DFT results

Compound; Space group; System; Method; Remark; Result
Na2CrSiO7C; P2_1/m, No. 11; -; r2SCAN+U; -; magnetic moment on the chromium atom 1.72 μ_B
zinc tungsten nitride ZnWN2; P6_3/mmc, No. 194; Vac_W, atomic chemical potentials pinned by the products of host decomposition; r2SCAN with HSE06 band edges; -; formation energy at the VBM for charge state -4 5.62 eV
1L-PtS2 contacted by TaS2; -; -; r2SCAN+rVV10; -; "unrelaxed work of separation W_sep 0.280 J m⁻²; height of the monolayer above the substrate surface 3.24 angstrom; contact work function 6.13 eV; vacuum level change (sheet-covered minus bare surface) -0.176 eV"
a-Se-Sb-Ge (32 at.% Sb and 7 at.% Ge, balance Se); -; -; r2SCAN with HSE06's shift; a learned potential made the glass; real part of the refractive index at 1550 nm 3.093
C2H6Br5SeTa; Cmc21; at 2 GPa; r2SCAN+D3(BJ); -; "unit cell dimension a 8.181 angstrom; length of lattice vector b 11.73 angstrom; c-axis lattice parameter 10.97 angstrom; calculated density 4.352 g/cm^3; mean distance to the closest neighbouring atom 1.691 angstrom; minimum first-shell coordination distance d_min of C 1.084 angstrom"
cesium rubidium mercury bromide Cs2RbHg2Br7; I4/mmm, No. 139; -; r2SCAN+rVV10; -; "Rb NQCC (absolute value) 1.61 MHz; highest ν_NQR(Rb) 0.805 MHz"
cesium manganese plutonium sulfide CsMnPuS3; Cmcm, No. 63; -; r2SCAN+rVV10 shifted to the HSE06 gap; -; "calculated absorption onset relative to the band gap 0.64 eV; direct absorption edge (α = 10 μm⁻¹) 2.76 eV; direct-transition absorption coefficient α(589 nm) 0.00 per μm; η_max of an ideal 0.5 μm thick solar cell (direct transitions only) 10.1 %"
SnAgCuBaGe; Imm2, No. 44; -; DFT-PBEsol; -; lowest optical-branch frequency at the BZ center (negative for an imaginary mode) 18.06 cm^-1
intermetallic Hf3Mo2Zn; Cmmm, No. 65; -; DFT-r2SCAN; -; "shear modulus of elasticity 58.1 GPa; tensile modulus 154 GPa; Poisson ratio 0.32; calculated density 12.1 g/cm^3; bulk modulus B 144 GPa; universal elastic anisotropy index 0.03"
Sc5Rh2; C2/c; -; DFT-r2SCAN; -; "shear modulus of elasticity 21.7 GPa; tensile modulus 59.9 GPa; Poisson ratio 0.38; calculated density 4.84 g/cm^3; bulk modulus B 82.1 GPa; universal elastic anisotropy index 0.86"
Mg3GeSe4; I-42m, No. 121; -; SevenNet-0 (machine-learned potential); -; formation energy from the elements -0.93 eV/atom
sodium dysprosium tungsten oxide NaDyW2O8; P2/c, No. 13; -; DFT-HSE06; -; "calculated density 7.53 g/cm^3; formation energy with respect to competing phases -10 meV per atom"